Computed values

Formula & Symmetry & Functional & Result \\
\hline
Tl$_{2}$SnVBr$_{6}$ & P2$_{1}$/c & r²SCAN+U+rVV10 & V-projected spin moment magnitude from a calculation with spin-orbit coupling 2.59 Bohr magnetons \\
KTl$_{3}$Co$_{2}$Cl$_{8}$ & P$\bar{3}$m1 & r²SCAN+U+rVV10 & Co-projected spin moment magnitude from a calculation with spin-orbit coupling 2.57 Bohr magnetons \\